| compound | space group | method | result |
|---|---|---|---|
| Be3Zn3Se4Te2 | P3m1 | r2SCAN meta-GGA | cell volume (12 atoms) 261.8 Å³ |
| Mg3GaN3 | P4/mmm | HSE06 hybrid DFT | cell volume (7 atoms) 84.12 Å³ |
| Rb$_{2}$AgIrF$_{6}$ | Fm$\bar{3}$m | ωB97X | cell volume 688.5 Å³; number of formula units Z 4 |
| hcp Sc | - | MACE-MPA-0 (machine-learned potential) | cell volume 48.63 Å³; number of atoms in the cell 2 |
| HgZnSeTe | P$\bar{4}$m2 | r2SCAN meta-GGA | cell volume 230.8 Å³; number of atoms in the cell 8; volume per atom 28.85 Å³ |
| ordered Cs$_{0.5}$K$_{1.5}$S | Ibam | DFT (PBEsol) | cell volume 845.2 Å³; number of atoms in the cell 24 |
| Pb₂SeSO₆ | Pm | SevenNet-0 (machine-learned potential) | cell volume (Z = 1) 161.7 Å³; volume per atom 16.17 Å³ |
| Zr$_{2}$NiS$_{4}$ | Cm | SevenNet-l3i5 (machine-learned potential) | cell volume 272.6 Å³; number of formula units Z 2 |
| MnAu$_{12}$In$_{3}$ | P4/mmm | r2SCAN meta-GGA | cell volume 289.3 Å³; number of formula units Z 1 |
| FrCuCl$_{3}$ | C2/c | r²SCAN+rVV10 | cell volume 544.8 Å³; number of atoms in the cell 20 |
| Cs$_{2}$Ta$_{4}$O$_{11}$ | P3m1 | DFT (PBEsol) | cell volume 251.3 Å³; number of formula units Z 1; volume per atom 14.78 Å³ |
| PbCdS2 | Cm | r²SCAN+rVV10 | cell volume (Z = 2) 189.5 Å³ |
| distorted rutile MoO$_{2}$ | - | LAK | cell volume (12 atoms) 136.3 Å³ |
| Y$_{6}$C$_{2}$N | C2/m | r²SCAN+D4 | cell volume (Z = 2) 399.2 Å³ |
| Rh$_{3}$Au | Pm$\bar{3}$m | DFT (PBEsol) | cell volume 57.46 Å³; number of atoms in the cell 4; volume per atom 14.37 Å³ |
| WMo2S6 | Cm | r²SCAN+D4 | cell volume 326.9 Å³; number of formula units Z 2; volume per atom 18.16 Å³ |
| SiO$_{2}$ | C2 | BKS (force field) | cell volume 423.3 Å³; number of formula units Z 8; volume per atom 17.64 Å³ |
| Li2BaSi | Pmmn | PET-MAD-S 1.6 (machine-learned potential) | cell volume 196.0 Å³; number of formula units Z 2 |
| Sc$_{3}$Cu$_{2}$Al | P4/mmm | PET-OMat-S (machine-learned potential) | cell volume (6 atoms) 107.8 Å³; volume per atom 17.96 Å³ |
| MgHf2In | Fm-3m | DFT (PBEsol) | cell volume 329.8 Å³; number of atoms in the cell 16; volume per atom 20.61 Å³ |
| SnO(SO$_{4}$) | Pnma | HSE06 hybrid DFT | cell volume (28 atoms) 368.2 Å³ |
| InSiS$_{3}$ | P$\bar{3}$1m | r²SCAN+rVV10 | cell volume (Z = 2) 218.5 Å³ |
| SnNb$_{3}$O$_{6}$ | P6$_{3}$/mcm | r2SCAN meta-GGA | cell volume 282.8 Å³; number of formula units Z 2 |
| La$_{5}$Sn$_{4}$ | Cmce | DFT (PBE) | cell volume 1216 Å³; number of atoms in the cell 36 |